Sc3MnCu2 (P4/mmm); r2SCAN; plasma frequency: 3.44 eV; rms Fermi velocity: 3.69 ×10⁵ m/s; resistivity times mean free path: 16.6 ×10⁻¹⁶ Ω m²; lowest plasma frequency: 1.51 eV; highest plasma frequency: 4.07 eV; resistivity times mean free path along best axis: 12.2 ×10⁻¹⁶ Ω m²
barium copper arsenide Ba2Cu6As3 (P-62m, hexagonal); r2SCAN; plasma frequency: 2.18 eV; rms Fermi velocity: 5.10 ×10⁵ m/s; resistivity times mean free path: 57.2 ×10⁻¹⁶ Ω m²; lowest plasma frequency: 1.03 eV; highest plasma frequency: 3.48 eV; resistivity times mean free path along best axis: 23.5 ×10⁻¹⁶ Ω m²
Hf3ZrBN3 (Pm-3m); r2SCAN; plasma frequency: 5.66 eV; rms Fermi velocity: 7.50 ×10⁵ m/s; resistivity times mean free path: 12.1 ×10⁻¹⁶ Ω m²
zirconium sulfide Zr2S3 (R-3, rhombohedral); r2SCAN; plasma frequency: 2.92 eV; rms Fermi velocity: 4.23 ×10⁵ m/s; resistivity times mean free path: 25.1 ×10⁻¹⁶ Ω m²; lowest plasma frequency: 1.47 eV; highest plasma frequency: 3.42 eV; resistivity times mean free path along best axis: 18.4 ×10⁻¹⁶ Ω m²
calcium lanthanum selenide Ca2LaSe3 (Immm, orthorhombic); r2SCAN+rVV10; plasma frequency: 3.40 eV; rms Fermi velocity: 5.95 ×10⁵ m/s; resistivity times mean free path: 26.1 ×10⁻¹⁶ Ω m²; lowest plasma frequency: 3.27 eV; highest plasma frequency: 3.54 eV; resistivity times mean free path along best axis: 25.4 ×10⁻¹⁶ Ω m²
NiPd2Sn4 intermetallic (C2/m, monoclinic); r2SCAN; plasma frequency: 5.50 eV; rms Fermi velocity: 7.66 ×10⁵ m/s; resistivity times mean free path: 13.1 ×10⁻¹⁶ Ω m²; lowest plasma frequency: 4.28 eV; highest plasma frequency: 6.47 eV; resistivity times mean free path along best axis: 9.91 ×10⁻¹⁶ Ω m²
niobium aluminum boride NbAlB4 (Immm, orthorhombic); r2SCAN; plasma frequency: 5.07 eV; rms Fermi velocity: 7.14 ×10⁵ m/s; resistivity times mean free path: 14.8 ×10⁻¹⁶ Ω m²; lowest plasma frequency: 4.78 eV; highest plasma frequency: 5.35 eV; resistivity times mean free path along best axis: 13.5 ×10⁻¹⁶ Ω m²
TiCuSiAs (P4/nmm, tetragonal); r2SCAN; plasma frequency: 3.22 eV; rms Fermi velocity: 5.00 ×10⁵ m/s; resistivity times mean free path: 24.8 ×10⁻¹⁶ Ω m²; lowest plasma frequency: 2.11 eV; highest plasma frequency: 3.65 eV; resistivity times mean free path along best axis: 20.4 ×10⁻¹⁶ Ω m²